## rhombohedral intermetallic Cs$_{2}$Rb$_{2}$ZnBi$_{2}$ (R$\bar{3}$m, no. 166)
r2SCAN+rVV10 results
energy above hull: 16 meV/atom
cohesive energy: 1.91 eV/atom
density: 4.25 g/cm³
formation energy with spin-orbit coupling: -0.475 eV/atom

## rhombohedral As$_{2}$Te$_{2}$Se (R$\bar{3}$m, no. 166)
r2SCAN+rVV10 results
highest mode slope: 2.1 cm-1/GPa
highest mode Gruneisen parameter: 0.30
least Gruneisen parameter of modes from 50 cm-1: 0.01
bulk modulus: 31 GPa

## tetragonal strontium iridium gallium silicide (SrIr$_{2}$GaSi) (P4/nmm, no. 129)
r2SCAN meta-GGA results
electrons per atom (filled shells, Ir 5d): 8.3
band centre from the Fermi level (filled shells, Ir 5d): -3.05 eV
electrons per atom (filled shells, Ga 4s): 1.2
band centre from the Fermi level (filled shells, Ga 4s): -6.91 eV
electrons per atom (filled shells, Ga 4p): 2.1
band centre from the Fermi level (filled shells, Ga 4p): -3.77 eV

## rhombohedral RbTl(BH$_{4}$)$_{2}$ (R$\bar{3}$m, no. 166)
r2SCAN shifted to the HSE06 gap results
onset of direct absorption at 1 per μm: 5.74 eV
theoretical onset above band gap: 0.16 eV
onset of direct absorption at 10 per μm: 6.00 eV
direct absorption at 589 nm: 0.00 per μm
efficiency of an ideal solar cell 0.5 μm thick by direct absorption: 0.0 %

## ZrOs/ZnO (0001) interface
r2SCAN with HSE06 band edges results
remark: this method failed its lab check
electron barrier: -0.83 eV
hole barrier: 3.33 eV

## orthorhombic Li(NH$_{3}$)I (Cmc2$_{1}$, no. 36)
r2SCAN+rVV10 results
quadrupole coupling size (N): 3.59 MHz
highest NQR line (N): 2.71 MHz
field gradient Vzz (I): -4.11 ×10²¹ V/m²
field gradient's asymmetry (I): 0.46
quadrupole coupling size (I): 68.4 MHz
highest NQR line (I): 19.7 MHz

## trigonal Ga$_{3}$In$_{3}$As$_{4}$Sb$_{2}$ (P3m1, no. 156)
Hartree-Fock results
theoretical band gap: 4.60 eV

## tetragonal intermetallic FeNiPdPt (I$\bar{4}$m2, no. 119)
r2SCAN meta-GGA results
net magnetic moment: 1.22 μB/atom